First-principles data

| formula | space group | case | method | remark | result | observed |
|---|---|---|---|---|---|---|
| triclinic Ni2CoSbO6 | #1 | - | r²SCAN+U | - | energy separation to the next valence band of the same spin 0.11 eV | - |
| tetragonal CrPd2Au | #123 | nickel incorporated on the chromium sublattice, on 1 of 8 sublattice sites | r²SCAN+rVV10 | doubtful: it includes the strain energy of another functional's geometry | ΔE_sub 0.76 eV | - |
| Dy2MgPd2 | P4/mbm | - | r²SCAN | - | modulus of elasticity in shear 26 GPa; modulus of elasticity 69 GPa | - |
| ilmenite zinc tin trioxide | - | - | r²SCAN | - | hole Fröhlich mass 3.6 m_e; electron Fröhlich mass 0.23 m_e | - |
| iridarsenite (IrAs2) | P21/c | on the r2SCAN structure | G0W0 from r²SCAN | - | calculated electronic band gap 1.21 eV | optical gap = 1.0 eV (298 K, approximate) |
| Cs2LiSmBr6 | Fm-3m | - | r²SCAN+rVV10 shifted to the HSE06 gap | 4f levels left out | zero-frequency electronic refractive index 1.81; optical dielectric constant 3.27; optical constant n at 589 nm 1.85; V_d 31; photon energy at which the direct absorption coefficient reaches 1 μm⁻¹ 5.34 eV; calculated excess of the optical onset over the energy gap 0.16 eV | - |
| orthorhombic CsGdMnSe3 | #63 | - | r²SCAN+rVV10 | - | calculated electronic band gap 2.04 eV | - |
| orthorhombic LaAg2Sb2 | #63 | - | r²SCAN+rVV10 | - | plasma frequency 4.12 eV; RMS Fermi velocity 7.30 ×10⁵ m/s; ρλ 23.5 ×10⁻¹⁶ Ω m²; ħω_p,min 2.12 eV; max. plasma freq. 5.09 eV; resistivity–mean free path product along the best axis 16.4 ×10⁻¹⁶ Ω m² | - |
| tetragonal HfNb2Te2 | #139 | - | r²SCAN+rVV10 | - | tellurium 5p occupation number per atom 4.2; mean energy of the filled tellurium 5p states measured from the Fermi level -4.10 eV | - |
| monoclinic AlNbO4 (001)/cubic LiI (111) interface | - | - | r²SCAN+rVV10 | - | work per unit area to separate the interface into two free surfaces 0.512 J m⁻²; shortest nearest-neighbor distance across the interface 1.96 Å; interfacial dipole -0.543 eV | - |
| orthorhombic Sr2Ba2SiGe | #74 | - | r²SCAN | - | electronic DOS in a window of about ±0.4 eV centered on the Fermi energy 0.296 states/eV per atom | - |
| trigonal caesium antimony bromide | #164 | - | r²SCAN+rVV10 | - | m_h (∥ ab) 2.1 m_e; m_h* along c 0.42 m_e | - |
| Li2MgBr4 | Cmmm | (010) surface, ending in half a plane of MgBr2 over Br | r²SCAN | - | directionally averaged tensile surface stress 0.4 N/m | - |
| monoclinic Mg8Sn2Bi | #12 | - | r²SCAN | - | cell volume per atom 23.7 A^3/atom | - |
| monoclinic SrGe2O3S2 | #14 | - | r²SCAN | - | average Bader charge of Sr 1.65 e; average Bader charge of Ge 2.15 e; average Bader charge of O -1.31 e; average Bader charge of S -1.01 e | - |
| BaCoAuP | P4/nmm | (100) surface, 7.6 Å film | r²SCAN | - | work function φ 3.24 eV | - |